First-principles data

Compound & Symmetry & Functional & Result \\
\hline
InBiSb2O6 & Pc, no. 7 & SevenNet-l3i5 (machine-learned potential) & unit cell volume (Z = 2) 383.9 Å³ \\
silicon dioxide & P6222, no. 180 & Tersoff (force field) & unit cell volume (Z = 3) 128.5 Å³; volume per atom 14.28 Å³ \\
PtSn3O5 & Pm, no. 6 & r2SCAN+rVV10 & unit cell volume 931.0 Å³; number of formula units Z 8 \\
CuTi(PO4)2 & P21/m, no. 11 & r2SCAN+U & unit cell volume 280.1 Å³; number of formula units Z 2 \\
RbLiBr2 & Immm, no. 71 & MACE-MPA-0 (machine-learned potential) & unit cell volume (16 atoms) 532.9 Å³ \\
Li2BaCaN2 & Pmn21, no. 31 & DFT (r2SCAN) & unit cell volume (12 atoms) 195.1 Å³; volume per atom 16.26 Å³ \\
ZrIrSb & F-43m & DFT (r2SCAN) & unit cell volume (Z = 4) 253.6 Å³; volume per atom 21.13 Å³ \\
Ti3GeO8 & P3m1, no. 156 & optB88-vdW & unit cell volume 286.5 Å³; number of atoms in the cell 12 \\
K3LaIrO6 & R-3c, no. 167 & DFT-PBEsol & unit cell volume (hexagonal axes, Z = 6) 1104 Å³ \\
TiWMoCo & Imm2, no. 44 & hybrid DFT (HSE06) & unit cell volume 118.9 Å³; number of formula units Z 2 \\
Zr3FeSe6 & R-3, no. 148 & DFT-PBEsol & unit cell volume (hexagonal axes) 630.5 Å³; number of atoms in the cell 30 \\
thortveitite-type scandium digermanate & C2/m, no. 12 & DFT (r2SCAN) & unit cell volume 274.3 Å³; number of atoms in the cell 22; volume per atom 12.47 Å³ \\
In3Al2As2P3 & Imm2, no. 44 & DFT (r2SCAN) & unit cell volume 490.3 Å³; number of formula units Z 2 \\
KLiCu2Br4 & I222, no. 23 & PET-OMat-S (machine-learned potential) & unit cell volume (16 atoms) 473.2 Å³ \\
4H-zinc(II) sulfide & - & Stillinger-Weber (force field) & unit cell volume 158.0 Å³; number of atoms in the cell 8; volume per atom 19.75 Å³ \\
Sc4GeBiTe2 & P2/m, no. 10 & r2SCAN+SOC & unit cell volume 198.9 Å³; number of atoms in the cell 8 \\